DFT results

| Crystal | Symmetry | Case | Functional | Remark | Result |
|---|---|---|---|---|---|
| LaScGeO5 | C2/c, No. 15 | positive charge carriers (holes) | HSE06 + SOC | - | maximum power factor divided by relaxation time at 300 K 18 ×10¹⁰ W/(m K² s); maximum power factor divided by relaxation time at 600 K 30 ×10¹⁰ W/(m K² s); maximum power factor divided by relaxation time at 900 K 30 ×10¹⁰ W/(m K² s) |
| BaSr4Te5 | I4/mmm | holes | r2SCAN + SOC | - | maximum power factor divided by relaxation time at 300 K 5.6 ×10¹⁰ W/(m K² s); maximum power factor divided by relaxation time at 600 K 14 ×10¹⁰ W/(m K² s); maximum power factor divided by relaxation time at 900 K 24 ×10¹⁰ W/(m K² s) |
| Na2SnTeO6 | P2_1/c, No. 14 | positive charge carriers (holes) | HSE06 + SOC | - | maximum power factor divided by relaxation time at 300 K 22 ×10¹⁰ W/(m K² s); maximum power factor divided by relaxation time at 600 K 31 ×10¹⁰ W/(m K² s); maximum power factor divided by relaxation time at 900 K 31 ×10¹⁰ W/(m K² s) |
| Ti(AsO4)F | C2/c, No. 15 | CB electrons | r2SCAN + SOC | - | maximum power factor divided by relaxation time at 300 K 12 ×10¹⁰ W/(m K² s); maximum power factor divided by relaxation time at 600 K 15 ×10¹⁰ W/(m K² s); maximum power factor divided by relaxation time at 900 K 16 ×10¹⁰ W/(m K² s) |
| CuCdAlTe3 | Cm | electrons | HSE06 + SOC | - | maximum power factor divided by relaxation time at 300 K 9.8 ×10¹⁰ W/(m K² s); maximum power factor divided by relaxation time at 600 K 28 ×10¹⁰ W/(m K² s); maximum power factor divided by relaxation time at 900 K 46 ×10¹⁰ W/(m K² s) |
| Cu2ZnSnSe3S | P1 | electrons | HSE06 + SOC | - | largest ratio of power factor to scattering time at 300 K with a thermopower of at least 100 μV/K in magnitude 1.3 ×10¹⁰ W/(m K² s); largest ratio of power factor to scattering time at 600 K with a thermopower of at least 100 μV/K in magnitude 4.0 ×10¹⁰ W/(m K² s) |
| Tl3SbS4 | P-1, No. 2 | CB electrons | r2SCAN + SOC | - | maximum power factor divided by relaxation time at 300 K 5.0 ×10¹⁰ W/(m K² s); maximum power factor divided by relaxation time at 600 K 14 ×10¹⁰ W/(m K² s); maximum power factor divided by relaxation time at 900 K 21 ×10¹⁰ W/(m K² s) |
| calcium metagermanate wollastonite | - | positive charge carriers (holes) | HSE06 + SOC | The holes are so heavy that they may hop rather than move in bands, which the calculation assumes | maximum power factor divided by relaxation time at 300 K 3.7 ×10¹⁰ W/(m K² s); maximum power factor divided by relaxation time at 600 K 4.5 ×10¹⁰ W/(m K² s); maximum power factor divided by relaxation time at 900 K 5.1 ×10¹⁰ W/(m K² s) |
| ZrMoO5 | C2/c, No. 15 | CB electrons | r2SCAN + SOC | - | largest ratio of power factor to scattering time at 300 K with a thermopower of at least 100 μV/K in magnitude 6.2 ×10¹⁰ W/(m K² s) |
| Tl2Sr(SeO4)2 | R-3m, No. 166 | CB electrons | HSE06 + SOC | - | largest ratio of power factor to scattering time at 300 K with a thermopower of at least 100 μV/K in magnitude 6.9 ×10¹⁰ W/(m K² s) |
| Mg6HfS8 | Fm-3m, No. 225 | positive charge carriers (holes) | HSE06 + SOC | - | largest ratio of power factor to scattering time at 300 K with a thermopower of at least 100 μV/K in magnitude 13 ×10¹⁰ W/(m K² s) |
| BaMgAs2 | Fmm2, No. 42 | CB electrons | HSE06 + SOC | - | maximum power factor divided by relaxation time at 300 K 15 ×10¹⁰ W/(m K² s); maximum power factor divided by relaxation time at 600 K 25 ×10¹⁰ W/(m K² s); maximum power factor divided by relaxation time at 900 K 45 ×10¹⁰ W/(m K² s) |
| KBa4Sb3O | I4/mcm, No. 140 | CB electrons | HSE06 + SOC | - | maximum power factor divided by relaxation time at 300 K 46 ×10¹⁰ W/(m K² s); maximum power factor divided by relaxation time at 600 K 63 ×10¹⁰ W/(m K² s); maximum power factor divided by relaxation time at 900 K 71 ×10¹⁰ W/(m K² s) |
| KAlMo2O8 | P-3m1 | holes | r2SCAN + SOC | - | maximum power factor divided by relaxation time at 300 K 12 ×10¹⁰ W/(m K² s); maximum power factor divided by relaxation time at 600 K 27 ×10¹⁰ W/(m K² s); maximum power factor divided by relaxation time at 900 K 33 ×10¹⁰ W/(m K² s) |
| BaSrCaSeO6 | F-43m, No. 216 | CB electrons | r2SCAN + SOC | - | maximum power factor divided by relaxation time at 300 K 7.8 ×10¹⁰ W/(m K² s); maximum power factor divided by relaxation time at 600 K 23 ×10¹⁰ W/(m K² s); maximum power factor divided by relaxation time at 900 K 37 ×10¹⁰ W/(m K² s) |
| BaLaCuO3 | Cmcm, No. 63 | CB electrons | HSE06 + SOC | - | maximum power factor divided by relaxation time at 300 K 9.4 ×10¹⁰ W/(m K² s); maximum power factor divided by relaxation time at 600 K 18 ×10¹⁰ W/(m K² s); maximum power factor divided by relaxation time at 900 K 26 ×10¹⁰ W/(m K² s) |